Calculated properties

Q: What does DFT (r2SCAN) give for LuVN2 (space group R-3m)?
A: The unit-cell volume (hexagonal axes, Z = 3) is 131.3 Å³.

Task: estimate the r2SCAN+rVV10 result for Ra2LaI2Br5 (space group P21/m).
Answer: volume of the unit cell (20 atoms) 716.6 Å³

Task: estimate the DFT-PBEsol result for Hf3N4 (trihafnium tetranitride) (space group I-43d).
Answer: cell volume V (Z = 4) 423.0 Å³ and volume per atom 15.11 Å³

Q: What does DFT-PBEsol give for In3GaN4 (space group R3m)?
A: The conventional cell volume (hexagonal axes) is 347.4 Å³, the number of formula units Z is 3 and the volume per atom is 14.47 Å³.

Q: What does DFT (r2SCAN) give for Mn2BiSb (space group P63/mmc)?
A: The volume of the unit cell (8 atoms) is 188.1 Å³.

Task: estimate the MACE-MPA-0 (machine-learned potential) result for Mg4SO3 (space group Amm2).
Answer: volume of the conventional unit cell (Z = 2) 241.2 Å³

Q: What does DFT-PBE give for wurtzite cadmium(II) telluride?
A: The volume of the unit cell is 143.6 Å³ and the number of formula units Z is 2.

Q: What does DFT (r2SCAN) give for MgZn2Te3 (space group Cc)?
A: The unit cell volume is 726.5 Å³, the number of atoms in the cell is 24 and the volume per atom is 30.27 Å³.

Task: estimate the PET-MAD-S 1.6 (machine-learned potential) result for MoP (space group I41md).
Answer: unit cell volume 115.7 Å³, number of formula units Z 4 and volume per atom 14.46 Å³

Task: estimate the DFT (r2SCAN) result for Ti4CoPd (space group P4/mmm).
Answer: cell volume 91.01 Å³, number of atoms in the cell 6 and volume per atom 15.17 Å³

Q: What does r2SCANh give for Be15NiSe16 (space group C2/m)?
A: The conventional cell volume (64 atoms) is 1055 Å³ and the volume per atom is 16.48 Å³.

Q: What does DFT-PBEsol give for KS3Cl (space group R3m)?
A: The unit cell volume (hexagonal axes) is 419.2 Å³ and the number of formula units Z is 3.

Q: What does PET-OMat-S (machine-learned potential) give for Ge5Si3 (space group R3m)?
A: The unit cell volume (hexagonal axes) is 537.3 Å³, the number of formula units Z is 3 and the volume per atom is 22.39 Å³.

Q: What does PET-OMat-S (machine-learned potential) give for CoFe2 (space group Fmmm)?
A: The unit cell volume is 137.6 Å³ and the number of formula units Z is 4.

Q: What does PET-OMAD-S (machine-learned potential) give for ScZnInO4 (space group R3m)?
A: The cell volume (hexagonal axes, Z = 3) is 263.5 Å³.

Q: What does SCAN+rVV10 give for HgPbF6 (space group R-3) (remark: doubtful: it relaxed to a cell whose proportions differ from the given one's by over 8%)?
A: The cell volume (hexagonal axes, 24 atoms) is 364.7 Å³ and the volume per atom is 15.20 Å³.

Q: What does r2SCAN+rVV10 give for CuNbTe2 (space group P63mc)?
A: The cell volume V is 183.4 Å³, the number of atoms in the cell is 8 and the volume per atom is 22.92 Å³.

Task: estimate the DFT (r2SCAN) result for Y3BiS2 (space group P-3m1).
Answer: volume of the conventional unit cell (Z = 1) 145.5 Å³

Q: What does r2SCAN+U give for Mg8Co3Mn3O16 (space group C2/m)?
A: The volume of the conventional unit cell (Z = 2) is 600.6 Å³ and the volume per atom is 10.01 Å³.

Q: What does AM05+SOC give for AlHfIr2 (space group Fm-3m)?
A: The unit cell volume is 246.0 Å³ and the number of formula units Z is 4.

Task: estimate the LAK result for Hf2ZrSiO8 (space group P-42m).
Answer: volume of the conventional unit cell 127.3 Å³ and number of formula units Z 1

Q: What does optB86b-vdW give for SnO (stannous oxide) (space group R3c)?
A: The unit-cell volume (hexagonal axes) is 724.0 Å³ and the number of atoms in the cell is 36.

Q: What does DFT (r2SCAN) give for Ti4TaC2N3 (space group Immm)?
A: The volume of the unit cell is 199.2 Å³ and the number of formula units Z is 2.

Q: What does DFT-PBEsol give for Zr12AlSi5C6 (space group P-62m)?
A: The unit cell volume is 383.4 Å³ and the number of atoms in the cell is 24.